First-principles data

| crystal | space group | case | functional | remark | formation energy with Fermi level in mid gap [eV] |
|---|---|---|---|---|---|
| scheelite-type HfGeO<sub>4</sub> | - | substitutional chlorine impurity at the oxygen site, at the chemical potential limit most favorable to the defect | r2SCAN with HSE06 band edges | - | 2.52 |
| scheelite-type CaSeO<sub>4</sub> | - | oxygen vacancy, reservoirs: phases into which the host would decompose | r2SCAN with HSE06 band edges | further charges may be stable | 0.60 |
| monoclinic SrYF<sub>5</sub> | C2/c, #15 | yttrium on the strontium site, at the chemical potential limit most favorable to the defect | r2SCAN with HSE06 band edges | - | -2.07 |
| orthorhombic Ba<sub>2</sub>CaPd<sub>3</sub>O<sub>6</sub> | Fmmm, #69 | native oxygen interstitial, at the chemical potential limit most favorable to the defect | r2SCAN with HSE06 band edges | - | 1.28 |